First-principles data

compound & space group & system & method & remark & result \\
\hline
orthorhombic LiLaGe2 & Pnma & conduction-band electrons & HSE06 with spin–orbit coupling & - & highest power factor over relaxation time (600 K) 0.26 ×10¹⁰ W/(m K² s); highest power factor over relaxation time (900 K) 1.7 ×10¹⁰ W/(m K² s) \\
monoclinic SrAuScTe3 & P21/m & holes in the valence band & HSE06 with spin–orbit coupling & - & highest power factor over relaxation time (300 K) 3.2 ×10¹⁰ W/(m K² s); highest power factor over relaxation time (600 K) 8.5 ×10¹⁰ W/(m K² s); highest power factor over relaxation time (900 K) 15 ×10¹⁰ W/(m K² s) \\
monoclinic Sb2S3 & P21/m & conduction-band electrons & r²SCAN with spin–orbit coupling & The undoped crystal's own electrons and holes change the coefficient by 10 μV/K or more up to 10¹⁸ per cm³ at 900 K, and the second set's often at heavier doping and lower temperature too. Those values hang on the gap, and on giving electrons and holes the same relaxation time. r2SCAN usually makes a gap too narrow & highest power factor over relaxation time (300 K) 13 ×10¹⁰ W/(m K² s); highest power factor over relaxation time (600 K) 31 ×10¹⁰ W/(m K² s); highest power factor over relaxation time (900 K) 49 ×10¹⁰ W/(m K² s) \\
orthorhombic Ba4InNbO8 & Cmmm & holes in the valence band & r²SCAN with spin–orbit coupling & - & highest power factor over relaxation time (300 K) 16 ×10¹⁰ W/(m K² s); highest power factor over relaxation time (600 K) 28 ×10¹⁰ W/(m K² s); highest power factor over relaxation time (900 K) 32 ×10¹⁰ W/(m K² s) \\
orthorhombic ordered AgSn0.5Si0.5Te2 & Fmm2 & holes in the valence band & r²SCAN with spin–orbit coupling & The undoped crystal's own electrons and holes change the coefficient by 10 μV/K or more up to 10¹⁸ per cm³ at 600 K and up to 10¹⁹ at 900 K, and the second set's often at heavier doping and lower temperature too. Those values, of which some even have their sign reversed, hang on the gap, and on giving electrons and holes the same relaxation time. r2SCAN usually makes a gap too narrow. HSE06 gives these bands a gap of 0.70 eV & highest power factor over relaxation time (300 K) 14 ×10¹⁰ W/(m K² s); highest power factor over relaxation time (600 K) 39 ×10¹⁰ W/(m K² s); highest power factor over relaxation time (900 K) 60 ×10¹⁰ W/(m K² s) \\
orthorhombic Cs2Te & Pnma & holes in the valence band & r²SCAN with spin–orbit coupling & - & highest power factor over relaxation time (300 K) 5.7 ×10¹⁰ W/(m K² s); highest power factor over relaxation time (600 K) 7.7 ×10¹⁰ W/(m K² s); highest power factor over relaxation time (900 K) 8.6 ×10¹⁰ W/(m K² s) \\
InTiSbO6 & P-31c & holes & HSE06 with spin–orbit coupling & - & highest power factor over relaxation time (300 K) 27 ×10¹⁰ W/(m K² s); highest power factor over relaxation time (600 K) 34 ×10¹⁰ W/(m K² s); highest power factor over relaxation time (900 K) 35 ×10¹⁰ W/(m K² s) \\
tetragonal AgCuGa2Se4 & I-4 & conduction-band electrons & r²SCAN with spin–orbit coupling & The undoped crystal's own electrons and holes change the coefficient by 10 μV/K or more up to 10¹⁸ per cm³ at 900 K, and the second set's often at heavier doping and lower temperature too. Those values hang on the gap, and on giving electrons and holes the same relaxation time. r2SCAN usually makes a gap too narrow. HSE06 gives these bands a gap of 1.28 eV & highest power factor over relaxation time (300 K) 1.1 ×10¹⁰ W/(m K² s); highest power factor over relaxation time (600 K) 3.0 ×10¹⁰ W/(m K² s); highest power factor over relaxation time (900 K) 5.5 ×10¹⁰ W/(m K² s) \\
monoclinic HgCd2Se3 & Cc & conduction-band electrons & r²SCAN with spin–orbit coupling & The undoped crystal's own electrons and holes change the coefficient by 10 μV/K or more up to 10¹⁸ per cm³ at 900 K, and the second set's often at heavier doping and lower temperature too. Those values hang on the gap, and on giving electrons and holes the same relaxation time. r2SCAN usually makes a gap too narrow. HSE06 gives these bands a gap of 0.81 eV & highest power factor over relaxation time (300 K) 0.82 ×10¹⁰ W/(m K² s); highest power factor over relaxation time (600 K) 2.3 ×10¹⁰ W/(m K² s); highest power factor over relaxation time (900 K) 4.5 ×10¹⁰ W/(m K² s) \\
NdBi2O4I & P4/mmm & electrons & r²SCAN with spin–orbit coupling & - & highest power factor over relaxation time (300 K) 2.4 ×10¹⁰ W/(m K² s); highest power factor over relaxation time (600 K) 6.1 ×10¹⁰ W/(m K² s); highest power factor over relaxation time (900 K) 9.8 ×10¹⁰ W/(m K² s) \\
monoclinic BiNb3O9 & P21/m & holes in the valence band & r²SCAN with spin–orbit coupling & - & highest power factor over relaxation time (300 K) 12 ×10¹⁰ W/(m K² s); highest power factor over relaxation time (600 K) 20 ×10¹⁰ W/(m K² s); highest power factor over relaxation time (900 K) 23 ×10¹⁰ W/(m K² s) \\
orthorhombic ordered Mg0.75Hg0.25Se & Pmn21 & holes in the valence band & HSE06 with spin–orbit coupling & - & highest power factor over relaxation time (300 K) 7.6 ×10¹⁰ W/(m K² s); highest power factor over relaxation time (600 K) 18 ×10¹⁰ W/(m K² s); highest power factor over relaxation time (900 K) 28 ×10¹⁰ W/(m K² s) \\
orthorhombic NaScCl4 & Pbcn & holes in the valence band & HSE06 with spin–orbit coupling & The holes are so heavy that they may hop rather than move in bands, which the calculation assumes & highest power factor over relaxation time (600 K) 6.7 ×10¹⁰ W/(m K² s); highest power factor over relaxation time (900 K) 6.8 ×10¹⁰ W/(m K² s) \\
orthorhombic BaSrMgAsP & Cmc21 & conduction-band electrons & r²SCAN with spin–orbit coupling & - & highest power factor over relaxation time (with a coefficient of at least 100 microvolt per K, 600 K) 10 ×10¹⁰ W/(m K² s); highest power factor over relaxation time (with a coefficient of at least 100 microvolt per K, 900 K) 22 ×10¹⁰ W/(m K² s) \\
monoclinic Ca4YO(BO3)3 & Cm & conduction-band electrons & HSE06 with spin–orbit coupling & - & highest power factor over relaxation time (300 K) 3.2 ×10¹⁰ W/(m K² s); highest power factor over relaxation time (600 K) 9.2 ×10¹⁰ W/(m K² s); highest power factor over relaxation time (900 K) 16 ×10¹⁰ W/(m K² s) \\
InVO4 & Cmcm & electrons & r²SCAN with spin–orbit coupling & - & highest power factor over relaxation time (300 K) 11 ×10¹⁰ W/(m K² s); highest power factor over relaxation time (600 K) 23 ×10¹⁰ W/(m K² s); highest power factor over relaxation time (900 K) 28 ×10¹⁰ W/(m K² s) \\
orthorhombic ZnSbF7 & Imma & holes in the valence band & HSE06 with spin–orbit coupling & - & highest power factor over relaxation time (300 K) 7.9 ×10¹⁰ W/(m K² s); highest power factor over relaxation time (600 K) 17 ×10¹⁰ W/(m K² s); highest power factor over relaxation time (900 K) 23 ×10¹⁰ W/(m K² s) \\
ε-InSe & - & holes in the valence band & r²SCAN with spin–orbit coupling & The undoped crystal's own electrons and holes change the coefficient by 10 μV/K or more up to 10¹⁸ per cm³ at 900 K, and the second set's often at heavier doping and lower temperature too. Those values hang on the gap, and on giving electrons and holes the same relaxation time. r2SCAN usually makes a gap too narrow. HSE06 gives these bands a gap of 1.13 eV & highest power factor over relaxation time (300 K) 5.5 ×10¹⁰ W/(m K² s) \\
β-AgVO3 & Cm & conduction-band electrons & r²SCAN with spin–orbit coupling & - & highest power factor over relaxation time (300 K) 10 ×10¹⁰ W/(m K² s); highest power factor over relaxation time (600 K) 20 ×10¹⁰ W/(m K² s); highest power factor over relaxation time (900 K) 22 ×10¹⁰ W/(m K² s) \\
rhombohedral Sr2NH & R-3m & conduction-band electrons & HSE06 with spin–orbit coupling & - & highest power factor over relaxation time (300 K) 11 ×10¹⁰ W/(m K² s); highest power factor over relaxation time (600 K) 30 ×10¹⁰ W/(m K² s); highest power factor over relaxation time (900 K) 52 ×10¹⁰ W/(m K² s) \\
AuO & C2/c & holes & r²SCAN with spin–orbit coupling & The undoped crystal's own electrons and holes change the coefficient by 10 μV/K or more up to 10²⁰ per cm³ at 300 K, up to 10²¹ at 600 K and up to 10²¹ at 900 K, and the second set's often at heavier doping and lower temperature too. Those values, of which some even have their sign reversed, hang on the overlap, and on giving electrons and holes the same relaxation time. r2SCAN can close a real gap. HSE06 gives these bands a gap of 0.08 eV & highest power factor over relaxation time (300 K) 4.8 ×10¹⁰ W/(m K² s); highest power factor over relaxation time (600 K) 9.2 ×10¹⁰ W/(m K² s); highest power factor over relaxation time (900 K) 9.6 ×10¹⁰ W/(m K² s) \\
CaHI & P4/nmm & electrons & HSE06 with spin–orbit coupling & - & highest power factor over relaxation time (300 K) 5.7 ×10¹⁰ W/(m K² s); highest power factor over relaxation time (900 K) 35 ×10¹⁰ W/(m K² s) \\
orthorhombic Ca3InP3 & Pnma & holes in the valence band & r²SCAN with spin–orbit coupling & - & highest power factor over relaxation time (300 K) 5.6 ×10¹⁰ W/(m K² s); highest power factor over relaxation time (600 K) 13 ×10¹⁰ W/(m K² s); highest power factor over relaxation time (900 K) 20 ×10¹⁰ W/(m K² s) \\
orthorhombic HgBeS2 & Pna21 & holes in the valence band & HSE06 with spin–orbit coupling & - & highest power factor over relaxation time (with a coefficient of at least 100 microvolt per K, 300 K) 7.9 ×10¹⁰ W/(m K² s) \\
tetragonal AgZnVO4 & I-4 & holes in the valence band & r²SCAN with spin–orbit coupling & The holes are so heavy that they may hop rather than move in bands, which the calculation assumes & highest power factor over relaxation time (300 K) 21 ×10¹⁰ W/(m K² s); highest power factor over relaxation time (600 K) 26 ×10¹⁰ W/(m K² s); highest power factor over relaxation time (900 K) 27 ×10¹⁰ W/(m K² s) \\
monoclinic ordered Ba0.5Sr0.25Ca0.25Te & P2/m & holes in the valence band & HSE06 with spin–orbit coupling & - & highest power factor over relaxation time (300 K) 5.5 ×10¹⁰ W/(m K² s); highest power factor over relaxation time (600 K) 15 ×10¹⁰ W/(m K² s); highest power factor over relaxation time (900 K) 26 ×10¹⁰ W/(m K² s) \\
triclinic Sc11Nb3O24 & P1 & conduction-band electrons & r²SCAN with spin–orbit coupling & The electrons are so heavy that they may hop rather than move in bands, which the calculation assumes & highest power factor over relaxation time (300 K) 3.0 ×10¹⁰ W/(m K² s); highest power factor over relaxation time (600 K) 2.7 ×10¹⁰ W/(m K² s); highest power factor over relaxation time (900 K) 2.2 ×10¹⁰ W/(m K² s) \\
GaAl3N4 & P-43m & electrons & r²SCAN with spin–orbit coupling & - & highest power factor over relaxation time (300 K) 9.6 ×10¹⁰ W/(m K² s); highest power factor over relaxation time (600 K) 28 ×10¹⁰ W/(m K² s); highest power factor over relaxation time (900 K) 51 ×10¹⁰ W/(m K² s) \\
rhombohedral CaGe(BO3)2 & R-3 & conduction-band electrons & HSE06 with spin–orbit coupling & - & highest power factor over relaxation time (300 K) 8.0 ×10¹⁰ W/(m K² s); highest power factor over relaxation time (600 K) 20 ×10¹⁰ W/(m K² s); highest power factor over relaxation time (900 K) 30 ×10¹⁰ W/(m K² s) \\
orthorhombic Ca2PO3N & Pnma & conduction-band electrons & HSE06 with spin–orbit coupling & - & highest power factor over relaxation time (300 K) 4.8 ×10¹⁰ W/(m K² s); highest power factor over relaxation time (600 K) 13 ×10¹⁰ W/(m K² s); highest power factor over relaxation time (900 K) 23 ×10¹⁰ W/(m K² s) \\
monoclinic Sr9Cu2Zn4O14 & C2/m & conduction-band electrons & r²SCAN with spin–orbit coupling & - & highest power factor over relaxation time (300 K) 4.1 ×10¹⁰ W/(m K² s); highest power factor over relaxation time (600 K) 9.0 ×10¹⁰ W/(m K² s); highest power factor over relaxation time (900 K) 13 ×10¹⁰ W/(m K² s) \\
orthorhombic TaRuP & Pnma & conduction-band electrons & r²SCAN with spin–orbit coupling & The undoped crystal's own electrons and holes change the coefficient by 10 μV/K or more up to 10²¹ per cm³ at 300 K, up to 10²¹ at 600 K and up to 10²¹ at 900 K, and the second set's often at heavier doping and lower temperature too. Those values hang on the overlap, and on giving electrons and holes the same relaxation time. r2SCAN can close a real gap. HSE06 gives these bands no gap & highest power factor over relaxation time (300 K) 0.026 ×10¹⁰ W/(m K² s); highest power factor over relaxation time (600 K) 0.31 ×10¹⁰ W/(m K² s); highest power factor over relaxation time (900 K) 0.79 ×10¹⁰ W/(m K² s) \\